compound	symmetry	functional	acoustic phonons' share of the electrons' resistance, to the nearest 5% [%]	momentum relaxation time of electrons [fs]	electron mobility from full matrix elements, along the best axis [cm²/(V s)]	size of the Seebeck coefficient with 10¹⁸ electrons per cm³, by that model [μV/K]	electrons' density-of-states mass on HSE06's bands [mₑ]	electron mobility in the basal plane, where the crystal is tetragonal, trigonal or hexagonal [cm²/(V s)]
ordered Mg$_{0.5}$Cd$_{0.5}$Te	P$\bar{4}$m2	PBEsol, with HSE06's band energies	0.00	52	580	240	0.15	580